Formula	Space group	Theory	Result
Hg2 Se4 Si1	I-4, no. 82	r2SCAN	enthalpy of formation -0.38 eV/atom
As2 Ba2 Co2 N1	P-1, no. 2	r2SCAN	partial DOS of Ba 5d states at EF per eV and Ba atom 0.15; partial DOS of Co 3d states at EF per eV and Co atom 0.66; partial DOS of As 4s states at EF per eV and As atom 0.010; partial DOS of As 4p states at EF per eV and As atom 0.22; partial DOS of N 2p states at EF per eV and N atom 0.17
ordered W0.5Mo0.5Si2	P4/mmm, no. 123	r2SCAN	B0 227 GPa
Sr2MgFeSi4O12	I4	r2SCAN	enthalpy of formation -2.92 eV/atom